1. clinopyroxene FeLiSi2O6 in #15, (001)-oriented surface, 9.9 Å film: HSE06 (remark: not the ground state) surface electron affinity (EA) 5.29 eV